r2SCAN+SOC gives hexagonal C$_{2}$SbSc$_{4}$Sn (P$\bar{6}$m2, #187) a conventional cell volume of 144.9 Å³ and a number of formula units Z of 1. r2SCAN meta-GGA predicts that tetragonal In$_{6}$LaNi$_{4}$ (I$\bar{4}$2m, #121) has a volume of the unit cell of 430.4 Å³, a number of formula units Z of 2 and a volume per atom of 19.56 Å³. HSE06 hybrid DFT predicts that Ti2V2Cr (Fmmm) has a cell volume V (Z = 4) of 286.3 Å³. SevenNet-l3i5 (machine-learned potential) gives monoclinic Ag$_{2}$Cs$_{2}$KP$_{2}$Rb (Pm, #6) a cell volume V of 272.8 Å³ and a number of formula units Z of 1. MACE-MPA-0 (machine-learned potential) predicts that trigonal In$_{2}$MgPt$_{3}$ (P$\bar{3}$m1, #164) has a conventional cell volume of 105.1 Å³ and a number of atoms in the cell of 6. r2SCAN meta-GGA gives LaLu2ScTe6 (Cmc21) a unit cell volume (Z = 4) of 1361 Å³. DFT (PBEsol) gives cubic dirubidium tungstate (Rb$_{2}$WO$_{4}$) (Fd$\bar{3}$m, #227) a cell volume of 1088 Å³, a number of atoms in the cell of 56 and a volume per atom of 19.43 Å³. HSE06+D3(BJ) predicts that monoclinic BiSbSc$_{2}$Se$_{4}$Te$_{2}$ (Cm, #8) has a cell volume (20 atoms) of 523.4 Å³. r2SCAN+rVV10 predicts that hexagonal MoS$_{8}$W$_{3}$ (P$\bar{6}$m2, #187) has a unit cell volume of 217.3 Å³, a number of atoms in the cell of 12 and a volume per atom of 18.11 Å³. PBE+U gives tetragonal GdMg$_{9}$Pb$_{4}$ (I4/mcm, #140) a unit cell volume of 1472 Å³ and a number of formula units Z of 4. DFT (PBEsol) predicts that rhombohedral F$_{6}$TlU (R$\bar{3}$, #148) has a cell volume (hexagonal axes) of 424.6 Å³ and a number of atoms in the cell of 24. r2SCAN meta-GGA predicts that trigonal Al$_{3}$LaNaSi$_{5}$ (P3m1, #156) has a cell volume (Z = 1) of 213.8 Å³. PET-OMat-S (machine-learned potential) predicts that monoclinic Cu$_{2}$HfSe$_{2}$Te (C2/m, #12) has a cell volume V of 563.4 Å³ and a number of formula units Z of 4. DFT (PBEsol) predicts that MgTaRu2 (Fm-3m) has a unit cell volume (16 atoms) of 237.6 Å³. B3LYP gives L21 GaNi$_{2}$V a conventional cell volume of 196.6 Å³ and a number of formula units Z of 4. DFT (PBEsol) gives monoclinic Cu$_{2}$GaNiPt$_{2}$ (P2/m, #10) a unit-cell volume of 76.81 Å³ and a number of formula units Z of 1. PET-OMAD-S (machine-learned potential) predicts that monoclinic GeHfN$_{8}$Si$_{4}$ (Pm, #6) has a cell volume V (14 atoms) of 163.5 Å³. r2SCAN meta-GGA predicts that tetragonal FeLaRhSi$_{2}$ (I$\bar{4}$m2, #119) has a unit cell volume of 172.5 Å³ and a number of formula units Z of 2. optB86b-vdW gives O'3-sodium nickel dioxide (C2/m, #12) a unit cell volume of 79.52 Å³ and a number of atoms in the cell of 8. DFT (PBE) predicts that rhombohedral arsenic has a volume of the unit cell (hexagonal axes) of 135.6 Å³ and a number of atoms in the cell of 6. DFT (PBEsol) gives rhombohedral AsCdGaS (R3m, #160) a cell volume (hexagonal axes, Z = 3) of 282.8 Å³ and a volume per atom of 23.56 Å³. HSE06 hybrid DFT gives orthorhombic Ir$_{4}$La$_{2}$Nb$_{3}$Ta (C222, #21) a unit cell volume of 420.8 Å³ and a number of atoms in the cell of 20. r2SCAN+rVV10 gives hexagonal Br$_{2}$FPu (P6$_{3}$/mmc, #194) a volume of the conventional unit cell of 203.4 Å³, a number of atoms in the cell of 8 and a volume per atom of 25.43 Å³. HSE06 hybrid DFT gives monoclinic CoPd$_{6}$ (C2/m, #12) a volume of the unit cell (Z = 2) of 206.6 Å³. BEEF-vdW gives K2NiF4-type La$_{2}$NiO$_{4}$ (remark: not the ground state; doubtful) a unit cell volume (Z = 2) of 192.7 Å³ and a volume per atom of 13.77 Å³. r2SCAN+U+rVV10 gives tetragonal Cl$_{6}$Fr$_{4}$Mn (P4/m, #83) a cell volume V (Z = 1) of 364.1 Å³. r2SCAN+D3(BJ)-ATM gives orthorhombic AlAsB$_{3}$P$_{3}$ (Pmm2, #25) a cell volume of 111.9 Å³ and a number of formula units Z of 1. DFT (PBE) predicts that half-Heusler yttrium platinum bismuth has a unit-cell volume (Z = 4) of 306.0 Å³ and a volume per atom of 25.50 Å³. r2SCAN+rVV10 gives orthorhombic CuHgSbSe$_{3}$ (Cmc2$_{1}$, #36) a unit cell volume of 613.7 Å³ and a number of formula units Z of 4. DFT (PBEsol) gives orthorhombic CdMg$_{3}$Te$_{4}$ (Pmm2, #25) a cell volume (8 atoms) of 268.8 Å³ and a volume per atom of 33.60 Å³. DFT (PBEsol) predicts that hexagonal NPdTi$_{2}$ (P6$_{3}$/mmc, #194) has a cell volume V (8 atoms) of 99.14 Å³ and a volume per atom of 12.39 Å³. rSCAN predicts that cubic CdInLi$_{2}$ (F$\bar{4}$3m, #216) has a volume of the unit cell of 304.5 Å³ and a number of atoms in the cell of 16.